tetragonal Ta5Ge3 in I4/mcm, tetragonal by LAK => unit cell volume (Z = 4) 543.7 Å³
Pd3Pb in Pm-3m by r²SCAN => volume of the unit cell (Z = 1) 67.48 Å³, volume per atom 16.87 Å³
cubic MgTe in F-43m, cubic by PET-OMat-S (machine-learned potential) => unit cell volume 276.4 Å³, number of atoms in the cell 8
tetragonal CdMnTe2 in P4/mmm, tetragonal by MACE-MPA-0 (machine-learned potential) (remark: not the ground state) => unit cell volume 107.9 Å³, number of atoms in the cell 4
LiReO4·H2O in P-1 by r²SCAN => unit cell volume 215.6 Å³, number of atoms in the cell 18
tetragonal BeTe in P4_2/mnm, tetragonal by r²SCAN => conventional cell volume (Z = 4) 190.1 Å³, volume per atom 23.76 Å³
orthorhombic BaMg2S3 in Immm, orthorhombic by PBEsol => unit cell volume 271.1 Å³, number of formula units Z 2
cubic Cd3HgO4 in Pm-3m, cubic by LDA => volume of the conventional unit cell (8 atoms) 102.8 Å³, volume per atom 12.86 Å³
monoclinic YHF2 in P2_1/m, monoclinic by HSE06 => unit-cell volume (Z = 4) 183.7 Å³, volume per atom 11.48 Å³
MnCr2GeSe6 in R3 by r²SCAN => unit cell volume (hexagonal axes, Z = 3) 628.5 Å³
CsCl-type TlBr by vdW-DF2 => volume of the unit cell 71.64 Å³, number of formula units Z 1, volume per atom 35.82 Å³
tetragonal CsCd4Bi3 in P4/mmm, tetragonal by PET-MAD-S 1.6 (machine-learned potential) => cell volume (Z = 1) 272.0 Å³
cubic perovskite LaCoO3 by PBEsol => unit cell volume (5 atoms) 54.17 Å³
NiSbAs in P213 by r²SCAN+rVV10 => cell volume 214.7 Å³, number of formula units Z 4
cubic TiAgCu2 in Fm-3m, cubic by EAM (force field) => unit-cell volume 238.6 Å³, number of atoms in the cell 16, volume per atom 14.91 Å³
tetragonal NaLiGa2S4 in I-4, tetragonal by PET-MAD-S 1.6 (machine-learned potential) => unit cell volume 347.3 Å³, number of formula units Z 2
VW3 in P4/mmm by MACE-MPA-0 (machine-learned potential) => unit cell volume (Z = 1) 62.05 Å³, volume per atom 15.51 Å³
orthorhombic HfZrIr4Ga2 in Cmmm, orthorhombic by r²SCAN => unit cell volume 251.0 Å³, number of formula units Z 2, volume per atom 15.69 Å³
VWPt2 in Cmmm by SevenNet-0 (machine-learned potential) => cell volume V (8 atoms) 120.3 Å³
trigonal Al3PAsSb in P3m1, trigonal by SCAN => unit cell volume 144.1 Å³, number of atoms in the cell 6
cubic Mg6Ga2N in Fm-3m, cubic by r²SCAN+D4 => conventional cell volume 625.4 Å³, number of formula units Z 4, volume per atom 17.37 Å³
orthorhombic Hf2N2ClBr in Pmm2, orthorhombic by PET-OMat-S+D3(BJ) (machine-learned potential) => unit cell volume (6 atoms) 120.1 Å³
rhombohedral Cs2Zr(BO3)2 in R-3m, rhombohedral by r²SCAN => unit cell volume (hexagonal axes, 33 atoms) 526.7 Å³
trigonal In4NPAs2 in P3m1, trigonal by r²SCAN => conventional cell volume 194.9 Å³, number of formula units Z 1